DFT results

When Cr$_{2}$Ni$_{6}$Pt [C2/m, monoclinic] is calculated with r2SCAN, the field gradient Vzz (Cr) is 1.33 ×10²¹ V/m², the field gradient's asymmetry (Cr) is 0.44, the quadrupole coupling size (Cr) is 4.83 MHz and the highest NQR line (Cr) is 2.49 MHz.
When CsAcSe$_{2}$ [R$\bar{3}$m, rhombohedral] is calculated with r²SCAN+rVV10, the field gradient Vzz (Se) is 0.20 ×10²¹ V/m² and the field gradient's asymmetry (Se) is 0.00.
We ran r2SCAN on Cr$_{2}$Pu$_{5}$S$_{12}$ [C2/m, monoclinic] and found that its field gradient Vzz (Cr) is 0.80 ×10²¹ V/m², its field gradient's asymmetry (Cr) is 0.46, its quadrupole coupling size (Cr) is 2.89 MHz and its highest NQR line (Cr) is 1.50 MHz.
When Rb$_{3}$TeF$_{8}$ [I$\bar{4}$2m, tetragonal] is calculated with r2SCAN, the field gradient Vzz (Te) is -3.65 ×10²¹ V/m² and the field gradient's asymmetry (Te) is 0.00.
We ran r²SCAN+rVV10 on C$_{10}$H$_{9}$Cl$_{2}$N$_{3}$Zn [P$\bar{1}$, triclinic] and found that its field gradient Vzz (Zn) is -3.33 ×10²¹ V/m², its field gradient's asymmetry (Zn) is 0.57, its quadrupole coupling size (Zn) is 9.81 MHz and its highest NQR line (Zn) is 2.79 MHz.
We ran r2SCAN on VRh$_{4}$Zn$_{3}$ [Pmmm, orthorhombic] and found that its field gradient Vzz (V) is 1.85 ×10²¹ V/m², its field gradient's asymmetry (V) is 0.69, its quadrupole coupling size (V) is 2.33 MHz and its highest NQR line (V) is 0.474 MHz.
We ran r2SCAN on La$_{2}$RhAg [P2$_{1}$/m, monoclinic] and found that its field gradient Vzz (Rh) is -5.53 ×10²¹ V/m², its field gradient's asymmetry (Rh) is 0.61, its field gradient Vzz (Ag) is 6.64 ×10²¹ V/m² and its field gradient's asymmetry (Ag) is 0.46.
When SrAg2F6 [P21/m] is calculated with r2SCAN, the field gradient Vzz (Ag) is -16.1 ×10²¹ V/m², the field gradient's asymmetry (Ag) is 0.60, the field gradient Vzz (Sr) is 1.29 ×10²¹ V/m², the field gradient's asymmetry (Sr) is 0.60, the quadrupole coupling size (Sr) is 9.50 MHz and the highest NQR line (Sr) is 1.54 MHz.
We ran r2SCAN on La$_{2}$SnO$_{5}$ [Pbam, orthorhombic] and found that its field gradient Vzz (La) is 8.34 ×10²¹ V/m², its field gradient's asymmetry (La) is 0.36, its quadrupole coupling size (La) is 41.5 MHz, its highest NQR line (La) is 8.78 MHz, its field gradient Vzz (Sn) is 11.4 ×10²¹ V/m² and its field gradient's asymmetry (Sn) is 0.28.
When Ce2N2Te [I4/mmm] is calculated with r2SCAN, the field gradient Vzz (N) is 0.54 ×10²¹ V/m², the field gradient's asymmetry (N) is 0.00, the quadrupole coupling size (N) is 0.268 MHz, the highest NQR line (N) is 0.201 MHz, the field gradient Vzz (Te) is -0.96 ×10²¹ V/m² and the field gradient's asymmetry (Te) is 0.00.
We ran r2SCAN on ScTi2Al5 [I4/mmm] and found that its field gradient Vzz (Sc) is 0.38 ×10²¹ V/m², its field gradient's asymmetry (Sc) is 0.00, its quadrupole coupling size (Sc) is 2.05 MHz, its highest NQR line (Sc) is 0.439 MHz, its field gradient Vzz (Ti) is 2.12 ×10²¹ V/m² and its field gradient's asymmetry (Ti) is 0.00.
We ran r²SCAN+rVV10 on Sr$_{3}$Y$_{3}$ScTe$_{8}$ [R$\bar{3}$m, rhombohedral] and found that its field gradient Vzz (Sr) is -1.12 ×10²¹ V/m², its field gradient's asymmetry (Sr) is 0.38, its quadrupole coupling size (Sr) is 8.23 MHz, its highest NQR line (Sr) is 1.36 MHz, its field gradient Vzz (Y) is 1.05 ×10²¹ V/m² and its field gradient's asymmetry (Y) is 0.23.